Computed values

Formula	Space group	Theory	Reflectance (450 nm) [%]	Reflectance (550 nm) [%]	Reflectance (633 nm) [%]	Reflectance (650 nm) [%]
Ba2Pd6SbP	R-3m	r2SCAN	44	48	47	49
La2Pd6GaB	Pmmn	r2SCAN	45	48	50	50
Ca2Ag3InGa4	P-4m2	r2SCAN	48	55	65	68
LaCrAl5	P4/mmm	r2SCAN	60	64	62	62
Ag7Au2Al2	C2/m	r2SCAN	65	64	68	70
Mg8Pt2Cu	C2/m	r2SCAN	71	77	78	78
Rh12Si5	I4/m	r2SCAN	52	58	62	63
Mg3Au5	Cmmm	r2SCAN	75	81	81	81
CaScPdPt	F-43m	r2SCAN	50	55	60	61
Zr9Pd11	I4/m	r2SCAN	41	44	50	51
AgZn2Al3	Cmc21	r2SCAN	77	73	71	71
Mg5Ir2AgIn2	P4/mbm	r2SCAN	56	62	64	64
La2Ni5Zn5	Pmmm	r2SCAN	55	57	60	60
BiAs3	Pmm2	r2SCAN+rVV10	68	65	64	64
Mg5Pd4In	P4/mmm	r2SCAN	63	73	74	74
BaAgGe	Imm2	r2SCAN	52	49	49	49
Ti2WZn	Fm-3m	r2SCAN	52	56	61	62
YZrRu2	Fm-3m	r2SCAN	41	46	50	51
Nb14AlSn	P4/mmm	r2SCAN	53	58	64	64
Y2NiIrB2N2	P-4m2	r2SCAN	33	36	42	42
Zr5Si3	I4/mcm	r2SCAN	45	48	49	49
Mg4PdCu3	P4/mmm	r2SCAN	72	73	73	75
Mg6ZnIn	P-6m2	r2SCAN	86	84	84	84
Hf6PdGa2	P-62m	r2SCAN	54	53	51	51
ZrTa5	Cmmm	r2SCAN	40	37	63	68
Ni2Ge	P-1	r2SCAN	45	51	55	56
MoRu2	C2/m	r2SCAN	65	64	65	66
CaPt5Si3	Cmcm	r2SCAN	45	48	52	51
Pt2Cu3Ga	Pmm2	r2SCAN	53	60	61	61
Ca3Rh8In	R3m	r2SCAN	64	66	69	69
TiPtCuGa	F-43m	r2SCAN	43	46	49	50
BaPt2SnBi	P21/m	r2SCAN+rVV10	38	48	57	58